Calculated properties

According to HSE06, corrected for spin-orbit coupling, Bi7 F11 O5 [#5] (remark: it relaxed far from the starting structure) has a formation energy of -1.87 eV per atom.
According to r²SCAN, DyNiSb [F-43m] (remark: signs depend on the cell's orientation) has a second-harmonic coefficient (d14) of -204 pm/V.
At the r²SCAN level, In5 Ir1 Sc1 [#123] shows a bulk modulus of 87 GPa.
At the r²SCAN level, Ag3 Sc4 Sn1 [#123] shows a reflectance (450 nm) of 39 %, a reflectance (550 nm) of 43 %, a reflectance (633 nm) of 46 % and a reflectance (650 nm) of 47 %.
According to r2SCAN+U+rVV10, the (001) facet of Cu1 Na2 O8 S2 [#2] has a surface energy of 0.28 J/m².
According to r²SCAN, Al1 Cu7 La2 [#115] has an absorption of a small sphere in water (400 to 700 nm) of 22 μm²/μm³ and an absorption of a small sphere in water (700 to 1350 nm) of 3.8 μm²/μm³.
According to GFN1-xTB (tight binding), Mo2 Se8 Ta1 W1 [#187] (+3% biaxial strain in the (0001) plane) (remark: doubtful: it relaxed to a cell whose proportions differ from the given one's by over 8%) has a theoretical band gap of 0.00 eV.
At the r2SCAN+SOC level, ordered Hg₀.₅Cd₀.₅O [#166] (remark: The undoped crystal's own electrons and holes change the coefficient by 10 μV/K or more up to 10¹⁹ per cm³ at 900 K, and the second set's often at heavier doping and lower temperature too. Those values hang on the gap, and on giving electrons and holes the same relaxation time. r2SCAN usually makes a gap too narrow. HSE06 gives these bands a gap of 1.96 eV) shows a undoped carriers of each sign (600 K) of 1.2e+16 per cm³ and a undoped carriers of each sign (900 K) of 4.9e+17 per cm³.
At the r²SCAN level, ZnAg2TiS4 [I-4] shows a density of 4.353 g/cm³, a mean distance to the nearest neighbour of 2.354 Å, a lattice constant a of 5.711 Å, a lattice constant c of 10.69 Å and a mean distance from the Zn site to its 4 nearest neighbours of 2.328 Å.
At the r2SCAN+rVV10 level, the (111) facet of Br6 Pb2 Pd1 [#14] (outermost layer Br, subsurface Br and Br) shows a filled surface states above valence top of 0.16 eV and a tensile surface stress averaged over directions of 0.4 N/m.
According to r2SCAN+SOC, Sb2SeS2 [R-3m] (remark: The undoped crystal's own electrons and holes change the coefficient by 10 μV/K or more up to 10¹⁸ per cm³ at 600 K and up to 10¹⁹ at 900 K, and the second set's often at heavier doping and lower temperature too. Those values, of which some even have their sign reversed, hang on the gap, and on giving electrons and holes the same relaxation time. r2SCAN usually makes a gap too narrow. HSE06 gives these bands a gap of 0.76 eV) has a undoped conductivity over relaxation time (a, 300 K) of 7.8e-05 ×10¹⁸ per Ω m s, a undoped conductivity over relaxation time (a, 600 K) of 0.055 ×10¹⁸ per Ω m s, a undoped conductivity over relaxation time (a, 900 K) of 0.61 ×10¹⁸ per Ω m s, a undoped conductivity over relaxation time (c, 300 K) of 2.4e-05 ×10¹⁸ per Ω m s, a undoped conductivity over relaxation time (c, 600 K) of 0.016 ×10¹⁸ per Ω m s and a undoped conductivity over relaxation time (c, 900 K) of 0.17 ×10¹⁸ per Ω m s.
At the r2SCAN with HSE06 band edges level, the point defect S_O in HfOS (hafnium oxysulfide) [#198] (remark: further charges may be stable) shows an emission width at 300 K (electron capture at charge +1) of 0.37 eV.
According to r²SCAN, orthorhombic DyPdAl (remark: metallic, and in good metals electrons carry most of the heat) has a bulk over shear modulus of 2.99, a longitudinal sound speed of 4.27 km/s, a transverse sound speed of 2.05 km/s, a mean sound speed of 2.31 km/s, a Debye temperature of 255 K and a minimum lattice thermal conductivity of 0.64 W/(m K).
At the HSE level, K1 P3 Si2 [#15] shows a formation energy of -0.41 eV per atom.
At the r²SCAN level, KCuPO₄ (potassium copper phosphate) [#64] shows a highest phonon frequency of 1203 cm-1, a mean phonon frequency of 422 cm-1, a Debye temperature of the mean phonon frequency of 810 K, a widest phonon gap of 176 cm-1, a zero point energy of 78.6 meV/atom and an isochoric specific heat at 298 K of 0.625 J/(g K).
According to PET-OMat-S (machine-learned potential), Ba2 Ni1 P2 [#139] has a volume of 31.7 Å³ per atom.
According to r2SCAN+SOC, W substituting for V in VCrB2 [Amm2] (1 in 7) has a substitution energy of 1.22 eV.
At the r²SCAN level, BiCuPtSe3 [P212121] shows an electron density of states mass of 0.59 m_e, an effective density of conduction states at 300 K of 1.1e+19 per cm³, a distance to the next conduction band of 0.17 eV, a hole mass of 0.76 m_e, a hole density of states mass of 1.0 m_e and an effective density of valence states at 300 K of 2.6e+19 per cm³.
According to HSE, FeP₃O₉ (iron(III) metaphosphate) [#2] has a sizes of the largest moments within atomic spheres (Fe) of 4.04 μB and a sizes of the largest moments within atomic spheres (O) of 0.10 μB.
At the HSE level, the point defect Mg_V in Cu3Au-type VIr₃ (1 in 8) shows a substitution energy of 0.96 eV.
At the r2SCAN+rVV10 level, cubic Na₂S(111) with an orthorhombic InSbS₃(001) overlayer shows a work of separation of 0.278 J/m², a shortest distance across of 2.67 Å and an interface dipole of 1.62 eV.
According to r²SCAN, Pd1 Rh1 V2 [#123] (remark: The state that began with all its spins parallel has lost its moments, and lies 21 meV per spin above this order in r2SCAN, which is far less than parallel spins do in the model. So its spins don't follow the model, and none of these values can be relied on) has a mean spins with what they induce (V) of 0.90 μB.
At the r2SCAN+SOC level, Ac2 Ba1 Be1 S5 [#140] shows a valence spin splitting of 0.00 meV, a valence spin splitting coefficient α of 0.00 eV Å, a conduction spin splitting of 0.00 meV and a conduction spin splitting coefficient α of 0.00 eV Å.
According to HSE06+SOC, the In₀.₁₈₇₅Al₀.₆₈₇₅Ga₀.₁₂₅As₀.₃₁₂₅P₀.₆₈₇₅/AlAs interface on a (001) GaAs substrate has a hole barrier from the first layer into the second of -0.083 eV, a theoretical first layer's gap of 1.977 eV and a theoretical second layer's gap of 1.971 eV.
At the r2SCAN+rVV10 level, amorphous B62La24Si7Ti7 oxide (remark: a learned potential made the glass) shows a longitudinal speed of sound of 4.78 km/s and a transverse speed of sound of 2.52 km/s.
According to r²SCAN, BaCaTi2O6 [Amm2] (remark: signs depend on the cell's orientation) has an ions' part of the Pockels coefficient (r42) of -14.3 pm/V, an ions' part of the Pockels coefficient (r51) of -14.2 pm/V, an ions' part of the Pockels coefficient (r23) of -4.81 pm/V, an ions' part of the Pockels coefficient (r13) of -4.56 pm/V and an ions' part of the Pockels coefficient (r33) of -3.08 pm/V.
According to r2SCAN+U, B1 Cr4 O32 P8 Sn3 [#8] has a shear modulus of 31 GPa and a Young's modulus of 76 GPa.
According to r²SCAN, C1 Sc1 Se1 Zr1 [#186] has a nearest neighbours (Zr–C) of 2.34 Å, a nearest neighbours (Sc–C) of 2.37 Å and a nearest neighbours (Sc–Se) of 2.76 Å.
According to r²SCAN, P2 Se3 Sn1 Y6 [#12] has a states at the Fermi level per eV per atom of its element (Y 4d) of 0.50, a states at the Fermi level per eV per atom of its element (Sn 5s) of 0.003, a states at the Fermi level per eV per atom of its element (Sn 5p) of 0.29, a states at the Fermi level per eV per atom of its element (P 3p) of 0.056 and a states at the Fermi level per eV per atom of its element (Se 4p) of 0.074.
According to r²SCAN, As1 O5 Sb1 [#19] (remark: signs depend on the cell's orientation) has an electrons' part of the Pockels coefficient (r63) of -0.17 pm/V, an electrons' part of the Pockels coefficient (r52) of -0.17 pm/V and an electrons' part of the Pockels coefficient (r41) of -0.18 pm/V.
According to r²SCAN, Mg1 Sn3 Y1 [#57] has a formation energy of -0.39 eV per atom.
According to r2SCAN+rVV10, Cs1 Rb1 S2 Se1 Si1 [#12] has a distance to the next valence band of 0.01 eV.